Computed values

When electrons in lanthanum palladium scandium selenide (LaPdScSe3) (No. 11) is calculated with HSE06 + SOC, the maximum PF/τ at 300 K is 4.5 ×10¹⁰ W/(m K² s), the maximum PF/τ at 600 K is 11 ×10¹⁰ W/(m K² s) and the maximum PF/τ at 900 K is 18 ×10¹⁰ W/(m K² s).

We ran r2SCAN on iron cobalt aluminum phosphide (Fe4Co8Al3P) (No. 221) and found that its modulus of rigidity is 118 GPa and its elastic modulus is 299 GPa.

When magnesium palladium silicide (Mg2Pd8Si) (No. 71) is calculated with r2SCAN, the Im ε_inter at ħω = 0.5 eV is 69, the Im ε_inter at ħω = 0.75 eV is 42, the Im ε_inter at ħω = 1 eV is 37, the Im ε_inter at ħω = 1.25 eV is 28, the Im ε_inter at ħω = 1.5 eV is 27 and the Im ε_inter at ħω = 2 eV is 20.

When the La-Co-Au compound La7CoAu2 (No. 15) is calculated with r2SCAN, the E_form is -0.3 eV/atom.

When In4PTe3 (No. 221) is calculated with HSE06 (remark: doubtful: it includes the strain energy of another functional's geometry), the energy relative to the composition-weighted average of InTe and InP in their Fm-3m forms is 87.48 meV atom⁻¹.

When the interface of β-Ga2O3 with β-Al1.5In0.5O3, strained to β-Al0.75In0.5Ga0.75O3 (001) is calculated with a dielectric-dependent hybrid + SOC, the ΔEc (β-Al1.5In0.5O3 relative to β-Ga2O3) is 0.842 eV, the calculated energy gap of β-Ga2O3 is 4.80 eV and the calculated energy gap of β-Al1.5In0.5O3 is 5.99 eV.

When rock-salt ScN (Fm-3m) is calculated with r2SCAN, the cohesive energy per atom is 6.59 eV/atom. Experiment gives it a cohesive energy of 6.7 eV per atom (rock-salt).

When cobalt gallium boride (Co5GaB2) (No. 140) is calculated with r2SCAN, with independent particles, the thin-film extinction coefficient (k) at λ = 193 nm is 1.75, the refractive index n of the film at 193 nm is 2.08 and the film thickness required to reach an optical density of 3 at 193 nm is 60 nm.

We ran HSE06 on CdHgGe2P3As (P1) and found that its calculated lowest direct band-gap energy E_dir is 0.959 eV and its median photon energy of the optical transitions is 4.005 eV.

When silver thallium zirconium sulfide (Ag3TlZrS4) (No. 215) (+0.5% isotropic strain within the (001) plane) is calculated with LAK (remark: doubtful), the effective mass of electrons is 0.70 m_0.

When the (011) surface of ZnScInSe3 (Cmcm) (ending in Zn over 2 Se) is calculated with r2SCAN+rVV10, the direction-averaged surface stress (tensile positive) is 0.1 N/m.

We ran r2SCAN+U on cadmium gold plutonium oxide (Cd2AuPuO6) (No. 12) and found that its main component Vzz of the EFG tensor at Cd is -7.78 ×10²¹ V/m² and its electric field gradient asymmetry η at the cadmium nucleus is 0.94.